First-principles data

- Mg2Rh2Zn (P4/mbm, No. 127): r2SCAN (remark: metallic, and in good metals electrons carry most of the heat) Pugh's ductility index (B/G) 2.50, longitudinal wave velocity 5.03 km/s, shear sound velocity 2.57 km/s, average sound speed v_avg 2.88 km/s, T_Debye 340 K, lower limit of lattice thermal conductivity 0.89 W/m·K
- Ba2MgWO6 (Fm-3m), on the lattice of Ba2CdWO6: HSE06+BSE lowest direct exciton binding energy 1.068 eV, index of refraction at 589 nm (excitons included) 2.213
- Co3O5Te (P-1, No. 2): r2SCAN+U+rVV10 maximum local magnetic moment 2.59 μB, μ_0M_s 0.08 T, energy by which FM order is favored over the best competing order -47 meV per magnetic atom
- monoclinic Ta2Se3(10-1)/cubic V3Sn(110): r2SCAN+rVV10 work of separation 2.72 J m-2, shortest interatomic distance across the interface 2.36 Å, work function of Ta2Se3 minus that of V3Sn 0.75 eV
- Cu3F12Fr2Sn (R-3m, No. 166): r2SCAN volume 16.8 Å^3/atom
- BrCu6O8Y (Fm-3m, No. 225): r2SCAN calculated bandgap 0.00 eV
- OPoSr2 (P4/nmm, No. 129): r2SCAN (remark: without LO-TO splitting) highest phonon wavenumber at q = 0 (without LO–TO splitting) 383 cm⁻¹
- LiSCN (Pnma), (011) surface, ending in S over Li: r2SCAN perpendicular relaxation of the outermost sulfur atoms away from the slab's central plane 0.13 Å
- half-Heusler PtSnZr, +3% uniaxial strain along [001]: r2SCAN volume 21.9 Å^3/atom
- Co3Nb2O8 (P-1, No. 2): SevenNet-l3i5 (machine-learned potential) bulk modulus K 125 GPa
- Ga2NiY (Cmcm, No. 63): r2SCAN bulk modulus K 100 GPa
- zinc silicate phase III, V_O, site 4c at 0.39 0.25 0.86: r2SCAN with HSE06 band edges (remark: further charges may be stable) zero-phonon line (ZPL) for hole capture at q = +1 2.61 eV, classical nonradiative hole-trapping barrier (defect charge +1 before capture) 0.01 eV
- strontium hydroxide (Pnma, No. 62), Sr_i: HSE06 (remark: further charges may be stable) (2+/1+) charge transition level above the VBM 5.07 eV, (2+/1+) charge transition level below the CBM 0.85 eV, (1+/0) charge transition level above the VBM 5.25 eV, (1+/0) charge transition level below the CBM 0.67 eV
- AgAu4Mg2Sr (R-3m, No. 166): r2SCAN calculated band-gap energy (incl. SOC) 0.00 eV
- orthorhombic chromium monoboride (111)/orthorhombic AlGaN2(110) [wurtzite (10-10)], coincidence cell 2: r2SCAN+rVV10 shortest interatomic distance across the interface 1.58 Å, interface dipole 1.11 eV
- β-K3AlF6 (I4/m): r2SCAN calculated bandgap 7.60 eV
- Hf3O8Sr2 (C2/m, No. 12): r2SCAN high-frequency dielectric constant ε∞ 3.53, ε0 − ε∞ 10.7, RI 1.88, birefringence 0.168, below-bandgap Fresnel reflectance 0.093, αel 21.5 Å³ per formula unit
- ordered Cd0.5Zn0.5Se (P-4m2, No. 115): r2SCAN electron Fröhlich coupling constant α 0.392, electron Fröhlich polaron binding energy E_pol 10.7 meV, electron large-polaron effective mass 0.116 m_0, Fröhlich hole–LO-phonon coupling constant α 0.86, Eb of the large hole polaron 23.6 meV, hole large-polaron effective mass 0.647 m_0
- glassy 48.1Ta2O5·51.9HfO2: r2SCAN+rVV10 (remark: a learned potential made the glass) harmonic specific heat at 100 K 0.123 kJ/(kg K), harmonic specific heat at 150 K 0.180 kJ/(kg K), harmonic specific heat at 200 K 0.224 kJ/(kg K), harmonic specific heat at 250 K 0.258 kJ/(kg K), harmonic specific heat at 300 K 0.283 kJ/(kg K), harmonic specific heat at 400 K 0.317 kJ/(kg K)
- CaMn4Al8 (I4/mmm): r2SCAN maximum integrated spin magnetization within an atomic sphere 3.09 μB, energy change from the most favourable altermagnetic order to the most favourable competing order -53 meV per magnetic atom
- Cu2HgIn2S5 (Cm), In on Cu's site, site 2a at 0 0 0, in the growth that favours it most: r2SCAN with HSE06 band edges (remark: further charges may be stable) ΔHf (EF = E_VBM + Eg/2) 0.47 eV
- tetragonal zirconium dioxide, Li_i: r2SCAN with HSE06 band edges (remark: further charges may be stable) zero-phonon line (ZPL) for hole capture at q = 0 5.48 eV, lattice reorganization energy λ (h⁺ capture, initial q = 0) 0.86 eV, mean phonon energy ħω for hole capture at q = 0 70 meV, lower bound on the Huang–Rhys factor S for hole capture in charge state 0 12.4, classical nonradiative hole-trapping barrier (defect charge 0 before capture) 6.18 eV, luminescence peak if a centre of charge 0 captures a hole radiatively 4.61 eV
- N2PtSr2 (I4/mmm, No. 139): r2SCAN+rVV10 crystal density 7.04 g/cc, formation energy with respect to competing phases 3 meV/atom, E_coh per atom 4.71 eV per atom
- C5H5BrCuN3O2 (P21/c, No. 14): r2SCAN+rVV10 N 2p PDOS per atom integrated over occupied states 3.0, N 2p-band center vs. VBM (occupied states) -7.26 eV, H 1s PDOS per atom integrated over occupied states 0.5, H 1s-band center vs. VBM (occupied states) -7.95 eV, Br 4p PDOS per atom integrated over occupied states 5.5, Br 4p-band center vs. VBM (occupied states) -3.63 eV
- CdRb2S4Si (Fddd, No. 70): r2SCAN+rVV10 Vzz(Si) -0.199 ×10²¹ V/m², EFG asymmetry parameter η at the Si site 0.54, Vzz(S) -8.94 ×10²¹ V/m², EFG asymmetry parameter η at the S site 0.99, size of the S NMR quadrupolar coupling CQ 15.0 MHz, highest pure quadrupole resonance frequency of sulfur 8.65 MHz
- ordered Sr1.5Ca0.5Ni (C2/m, No. 12): r2SCAN+rVV10 net magnetization 0.03 μB/atom
- La6Cu6O17 (P312): r2SCAN average vibrational frequency of the lanthanum atoms 134 cm⁻¹, average vibrational frequency of the copper atoms 246 cm⁻¹, average vibrational frequency of the oxygen atoms 382 cm⁻¹
- Cd3PbTe4 (Pm-3m, No. 221): PBEsol bulk modulus K 53 GPa
- C16H12FNO5S (P-1, No. 2): r2SCAN + SOC SOC-induced valence-band spin splitting 0.00 meV, α (VB spin splitting) 0.00 eV Å, CB spin splitting 0.00 meV, linear spin-splitting coefficient of the conduction band 0.00 eV Å
- BaP3Zn3 (Pm-3n, No. 223): r2SCAN Bader partial charge averaged over Ba sites 1.51 e, Bader partial charge averaged over Zn sites 0.52 e, Bader partial charge averaged over P sites -1.02 e
- Hf4Mn (I4/m): r2SCAN DOS at the Fermi level (SOC included) 0.82 per eV per atom, cohesion energy calculated with SO coupling 5.45 eV per atom
- V2In (I4/mmm): r2SCAN + SOC mL(V) with spins along the c direction -0.030 μB, orbital contribution to the V magnetic moment with spins oriented along the a axis -0.029 μB